First-principles data

r²SCAN+U+rVV10 run on Cl4I2MoTl2 (space group C2/m) finished: volume = 30.4 Å³/atom